Calculated properties

Formula; Symmetry; Method; Result
Zn8Pb; No. 139; r2SCAN; cell volume V (Z = 2) 296.9 Å³
ScCu2InO4; P-3m1; WC; "volume of the unit cell 105.8 Å³; number of formula units Z 1"
tantalum(V) oxide (Ta2O5); No. 59; PBE; unit cell volume (14 atoms) 197.9 Å³
sulvanite-type Cu3NbTe4; -; r2SCAN; "unit cell volume 212.0 Å³; number of atoms in the cell 8"
Ti3Ta3P2; No. 42; PBE; "volume of the conventional unit cell 1021 Å³; number of atoms in the cell 64; volume per atom 15.95 Å³"
CaZnB2; R3m; r2SCAN; "conventional cell volume (hexagonal axes) 161.3 Å³; number of formula units Z 3"
C12H32CaO19; No. 5; r²SCAN+rVV10; "unit cell volume 997.1 Å³; number of formula units Z 2; volume per atom 7.790 Å³"
VAu4; No. 12; HSE06; "cell volume 172.3 Å³; number of formula units Z 2"
PaTc2Al; No. 225; r2SCAN; volume of the conventional unit cell (Z = 4) 272.2 Å³
B12AsP; R3m; r2SCAN; "unit-cell volume (hexagonal axes) 377.1 Å³; number of atoms in the cell 42; volume per atom 8.979 Å³"
Cd3HgSe4; No. 160; Stillinger-Weber (force field); "volume of the unit cell (hexagonal axes) 667.2 Å³; number of formula units Z 3; volume per atom 27.80 Å³"
YIn2Ga2N5; No. 44; r2SCAN; "cell volume 285.3 Å³; number of atoms in the cell 20"